crystal & symmetry & functional & result \\
\hline
ordered In$_{0.4}$Al$_{0.6}$As & Imm2 & MACE-MPA-0 (machine-learned potential) & volume of the conventional unit cell 511.5 Å³; number of atoms in the cell 20; volume per atom 25.58 Å³ \\
InPb$_2$NbO$_6$ & P4/mmm & SevenNet-l3i5 (machine-learned potential) & volume of the conventional unit cell 144.3 Å³; number of atoms in the cell 10; volume per atom 14.43 Å³ \\
Th5AsS4 & Immm & r²SCAN & volume of the conventional unit cell 483.8 Å³; number of atoms in the cell 20; volume per atom 24.19 Å³ \\
Al$_3$Ni$_2$ & P4/mmm & SevenNet-0 (machine-learned potential) & volume of the conventional unit cell 129.0 Å³; number of formula units Z 2 \\
CuZn$_2$O$_3$ & P3m1 & GGA-PBE & volume of the conventional unit cell 73.02 Å³; number of formula units Z 1 \\
C$_8$H$_{12}$CuN$_6$O$_4$ & P-1 & r2SCAN+rVV10 & volume of the conventional unit cell (Z = 2) 587.8 Å³ \\
Li$_7$SrCo$_{10}$Al$_{12}$ & Amm2 & r²SCAN & volume of the conventional unit cell (60 atoms) 901.8 Å³ \\
In2GaGeS3 & P-3m1 & HSE06+D3 & volume of the conventional unit cell 331.0 Å³; number of formula units Z 2 \\